Simulation summary

Q: What does PBEsol give for ZnMg<sub>3</sub>O<sub>4</sub> [Pm]?
A: The cell volume V is 94.84 Å³, the number of formula units Z is 1 and the volume per atom is 11.86 Å³.

Task: estimate the PBEsol result for Pb<sub>4</sub>Te<sub>3</sub>S [Pm-3m].
Answer: unit cell volume (8 atoms) 254.2 Å³